Task: estimate the DFT (r2SCAN) result for ordered In0.5GaAl0.5O3 (space group C2/c, #15).
Answer: avg. on-site spring constant k of In 314 N/m, avg. on-site spring constant k of Ga 360 N/m, avg. on-site spring constant k of Al 271 N/m and avg. on-site spring constant k of O 254 N/m